| compound | space group | theory | remark | result |
|---|---|---|---|---|
| MgCd3Zn2Te6 | P3m1 | PET-OMAD-S+D3(BJ) (machine-learned potential) | - | unit cell volume (12 atoms) 369.3 Å³ |
| Ge3Si | P-4m2 | r²SCAN | - | unit cell volume 88.13 Å³; number of formula units Z 1 |
| RuNiCoGa | F-43m, #216 | r²SCAN+rVV10 | - | unit cell volume 193.5 Å³; number of atoms in the cell 16 |
| V2NiPt3 | Pmm2, #25 | r²SCAN | - | unit cell volume (Z = 1) 82.14 Å³ |
| Hf3Zr6Ti3Fe2Se4 | P31m | r²SCAN+rVV10 | - | unit cell volume 326.9 Å³; number of atoms in the cell 18 |
| TaWAl6 | P4/mmm | GGA-PBE | - | unit cell volume 125.0 Å³; number of atoms in the cell 8 |
| Mg2SnS4 | Cmc2_1, #36 | MACE-MPA-0 (machine-learned potential) | - | unit cell volume (28 atoms) 582.2 Å³ |
| Ca2N | Pa-3, #205 | r²SCAN+rVV10 | - | unit cell volume (Z = 4) 226.6 Å³; volume per atom 18.88 Å³ |
| CsCoC4O4 | I-4, #82 | HSE | - | unit cell volume (20 atoms) 400.9 Å³ |
| Sr2TiSnO6 | I4/m, #87 | GGA-PBEsol | - | unit cell volume (Z = 2) 250.5 Å³ |
| BeZn2S2Se | P3m1, #156 | r²SCAN | - | unit cell volume (Z = 1) 113.3 Å³ |
| Ag2Zn3 | R-3m, #166 | HSE | - | unit cell volume (hexagonal axes) 236.7 Å³; number of atoms in the cell 15 |
| TlIr2O4 | P2/m, #10 | vdW-DF3-opt2 | - | unit cell volume 108.4 Å³; number of atoms in the cell 7; volume per atom 15.49 Å³ |
| Y2WO6 | I-42m | r²SCAN | - | unit cell volume (Z = 4) 467.3 Å³; volume per atom 12.98 Å³ |
| SrGa2Te4 | Cccm, #66 | MACE-MPA-0 (machine-learned potential) | - | unit cell volume (Z = 4) 959.8 Å³; volume per atom 34.28 Å³ |
| CaMgV4O10 | Amm2 | CHGNet 0.3.0 (machine-learned potential) | - | unit cell volume 452.1 Å³; number of atoms in the cell 32 |
| MnAl4 | I4/m, #87 | r²SCAN | doubtful | unit cell volume (10 atoms) 145.3 Å³ |
| CdZn2S3 | R3m, #160 | HSE | - | unit cell volume (hexagonal axes, 18 atoms) 391.2 Å³ |
| Ga2AlPSb2 | I-4m2, #119 | PET-OMat-S (machine-learned potential) | - | unit cell volume 322.6 Å³; number of formula units Z 2; volume per atom 26.88 Å³ |
| Eu2IrGa3 | P6_3/mmc, #194 | r²SCAN | - | unit cell volume (12 atoms) 237.8 Å³ |
| PbY2NpO8 | Cmmm, #65 | r²SCAN | - | unit cell volume 349.0 Å³; number of formula units Z 2; volume per atom 14.54 Å³ |
| Na4PdO3 | P-1, #2 | r²SCAN | - | unit cell volume (16 atoms) 229.4 Å³ |
| GeCd2Zn5O8 | P3m1, #156 | SevenNet-0 (machine-learned potential) | - | unit cell volume 222.8 Å³; number of formula units Z 1 |
| HfZrNb4 | F-43m, #216 | r²SCAN | - | unit cell volume 479.5 Å³; number of formula units Z 4 |